First-principles data

Calculations on NiSi3Zr in P2/m with MACE-MPA-0 (machine-learned potential) yield a bulk modulus K of 141 GPa.
Calculations on BaO3Zn2 in Immm with DFT (PBEsol) yield a bulk modulus K of 126 GPa.
Calculations on TaW5 in Cmmm with DFT (r2SCAN) yield a bulk modulus K of 300 GPa.
With DFT (r2SCAN), we obtain for Cd5Fe8Ga6Mn2S28 in I-42m a bulk modulus K of 40 GPa.